DFT results

| compound | space group | theory | result |
|---|---|---|---|
| Rb2ReF7 | C2/c | r2SCAN shifted to the HSE06 gap | refractive index n (λ → ∞) 1.53; ion-clamped dielectric constant 2.35; refractive index at a wavelength of 589 nm 1.55; long-wavelength birefringence 0.034; birefringence Δn at 589 nm 0.036; V-number 62 |
| Na₃Mn₂CrS₆ | C2/m | r2SCAN shifted to the HSE06 gap | refractive index n (λ → ∞) 2.94; ion-clamped dielectric constant 8.63; refractive index at a wavelength of 589 nm 3.12; long-wavelength birefringence 0.807; birefringence Δn at 589 nm 1.279; direct-transition absorption onset at α = 1 × 10⁴ cm⁻¹ 1.08 eV |
| BaMgH4 | Cmcm | r2SCAN shifted to the HSE06 gap | refractive index n (λ → ∞) 1.98; ion-clamped dielectric constant 3.92; refractive index at a wavelength of 589 nm 2.05; long-wavelength birefringence 0.044; birefringence Δn at 589 nm 0.048; V-number 19 |
| AgNpO₄ | P2₁/c | r2SCAN shifted to the HSE06 gap + SOC | refractive index n (λ → ∞) 2.55; ion-clamped dielectric constant 6.51; refractive index at a wavelength of 589 nm 2.92; long-wavelength birefringence 0.556; birefringence Δn at 589 nm 1.062; direct-transition absorption onset at α = 1 × 10⁴ cm⁻¹ 1.91 eV |
| Fr₂TlAsCl₆ | Fm3̄m | r2SCAN shifted to the HSE06 gap + SOC | refractive index n (λ → ∞) 2.20; ion-clamped dielectric constant 4.85; refractive index at a wavelength of 589 nm 2.50; direct-transition absorption onset at α = 1 × 10⁴ cm⁻¹ 1.57 eV; theoretical absorption threshold measured from the band-gap energy 0.15 eV; direct-transition absorption onset at α = 10 × 10⁴ cm⁻¹ 2.62 eV |
| KPt₃AlO₈ | Cm | r2SCAN shifted to the HSE06 gap | refractive index n (λ → ∞) 2.37; ion-clamped dielectric constant 5.64; refractive index at a wavelength of 589 nm 2.49; long-wavelength birefringence 0.186; birefringence Δn at 589 nm 0.208; V-number 14 |
| ordered Ga₀.₅Al₁.₅O₃ | P1̄ | r2SCAN shifted to the HSE06 gap | refractive index n (λ → ∞) 1.73; ion-clamped dielectric constant 2.98; refractive index at a wavelength of 589 nm 1.74; long-wavelength birefringence 0.011; birefringence Δn at 589 nm 0.011; V-number 68 |
| Ce₃CmV₄O₁₆ | C222 | r2SCAN+U shifted to the HSE06 gap | refractive index n (λ → ∞) 2.04; ion-clamped dielectric constant 4.18; refractive index at a wavelength of 589 nm 2.14; long-wavelength birefringence 0.242; birefringence Δn at 589 nm 0.345; direct-transition absorption onset at α = 1 × 10⁴ cm⁻¹ 1.95 eV |
| KB4O6F | Cc | r2SCAN shifted to the HSE06 gap | refractive index n (λ → ∞) 1.50; ion-clamped dielectric constant 2.24; refractive index at a wavelength of 589 nm 1.51; long-wavelength birefringence 0.104; birefringence Δn at 589 nm 0.107; V-number 87 |
| LiYPtGe | F-43m | r2SCAN shifted to the HSE06 gap | refractive index n (λ → ∞) 4.25; ion-clamped dielectric constant 18.1; refractive index at a wavelength of 589 nm 4.99; direct-transition absorption onset at α = 1 × 10⁴ cm⁻¹ 1.31 eV; theoretical absorption threshold measured from the band-gap energy 0.22 eV; direct-transition absorption onset at α = 10 × 10⁴ cm⁻¹ 1.37 eV |
| KTl₂VO₄ | Pmn2₁ | r2SCAN+rVV10 shifted to the HSE06 gap | refractive index n (λ → ∞) 2.10; ion-clamped dielectric constant 4.43; refractive index at a wavelength of 589 nm 2.21; long-wavelength birefringence 0.047; birefringence Δn at 589 nm 0.059; V-number 13 |
| Al₂AmSi₂O₈ | P3̄c1 | r2SCAN shifted to the HSE06 gap | refractive index n (λ → ∞) 1.64; ion-clamped dielectric constant 2.68; refractive index at a wavelength of 589 nm 1.67; long-wavelength birefringence 0.005; birefringence Δn at 589 nm 0.002; direct-transition absorption onset at α = 1 × 10⁴ cm⁻¹ 3.67 eV |
| Tl₂ReBr₂F₄ | C2/m | r2SCAN+rVV10 shifted to the HSE06 gap | refractive index n (λ → ∞) 1.99; ion-clamped dielectric constant 3.95; refractive index at a wavelength of 589 nm 2.04; long-wavelength birefringence 0.228; birefringence Δn at 589 nm 0.262; V-number 23 |
| BaAlOsO₆ | P312 | r2SCAN shifted to the HSE06 gap | refractive index n (λ → ∞) 2.21; ion-clamped dielectric constant 4.89; refractive index at a wavelength of 589 nm 2.49; long-wavelength birefringence 0.069; birefringence Δn at 589 nm 0.189; direct-transition absorption onset at α = 1 × 10⁴ cm⁻¹ 1.91 eV |
| C₁₄H₁₂CdN₄OS₂ | C2/c | r2SCAN+rVV10 shifted to the HSE06 gap | refractive index n (λ → ∞) 1.85; ion-clamped dielectric constant 3.43; refractive index at a wavelength of 589 nm 1.91; long-wavelength birefringence 0.276; birefringence Δn at 589 nm 0.314; V-number 21 |
| C₁₀H₇N₃ | P1̄ | r2SCAN+rVV10 shifted to the HSE06 gap | refractive index n (λ → ∞) 1.90; ion-clamped dielectric constant 3.63; refractive index at a wavelength of 589 nm 2.00; long-wavelength birefringence 0.742; birefringence Δn at 589 nm 0.887; V-number 12 |
| Fr3Lu(PO4)2 | P-3m1 | r2SCAN shifted to the HSE06 gap | refractive index n (λ → ∞) 1.73; ion-clamped dielectric constant 3.01; refractive index at a wavelength of 589 nm 1.75; long-wavelength birefringence 0.032; birefringence Δn at 589 nm 0.034; V-number 62 |
| LaUO₄ | R3̄m | r2SCAN+U shifted to the HSE06 gap | refractive index n (λ → ∞) 2.18; ion-clamped dielectric constant 4.77; refractive index at a wavelength of 589 nm 2.25; long-wavelength birefringence 0.119; birefringence Δn at 589 nm 0.137; V-number 22 |
| CaNpZr₂O₈ | Cmmm | r2SCAN shifted to the HSE06 gap | refractive index n (λ → ∞) 2.09; ion-clamped dielectric constant 4.36; refractive index at a wavelength of 589 nm 2.15; long-wavelength birefringence 0.097; birefringence Δn at 589 nm 0.090; V-number 25 |
| RbNaMo3O10 | Pnma | r2SCAN shifted to the HSE06 gap | refractive index n (λ → ∞) 2.02; ion-clamped dielectric constant 4.07; refractive index at a wavelength of 589 nm 2.08; long-wavelength birefringence 0.043; birefringence Δn at 589 nm 0.034; V-number 23 |
| SrFe₄O₈ | P1̄ | r2SCAN+U shifted to the HSE06 gap | refractive index n (λ → ∞) 2.22; ion-clamped dielectric constant 4.92; refractive index at a wavelength of 589 nm 2.41; long-wavelength birefringence 0.571; birefringence Δn at 589 nm 0.880; direct-transition absorption onset at α = 1 × 10⁴ cm⁻¹ 1.88 eV |
| SrPb₅S₆ | C2/m | r2SCAN+rVV10 shifted to the HSE06 gap | refractive index n (λ → ∞) 3.27; ion-clamped dielectric constant 10.7; refractive index at a wavelength of 589 nm 4.04; long-wavelength birefringence 0.025; birefringence Δn at 589 nm 0.102; direct-transition absorption onset at α = 1 × 10⁴ cm⁻¹ 1.70 eV |
| Ba₂CuMn(P₂O₇)₂ | P1 | r2SCAN+U shifted to the HSE06 gap | refractive index n (λ → ∞) 1.68; ion-clamped dielectric constant 2.81; refractive index at a wavelength of 589 nm 1.70; long-wavelength birefringence 0.064; birefringence Δn at 589 nm 0.079; direct-transition absorption onset at α = 1 × 10⁴ cm⁻¹ 2.63 eV |
| C₂₆H₃₀N₄S₄ | P1̄ | r2SCAN+rVV10 shifted to the HSE06 gap | refractive index n (λ → ∞) 1.93; ion-clamped dielectric constant 3.74; refractive index at a wavelength of 589 nm 2.14; long-wavelength birefringence 0.565; birefringence Δn at 589 nm 0.958; direct-transition absorption onset at α = 1 × 10⁴ cm⁻¹ 2.61 eV |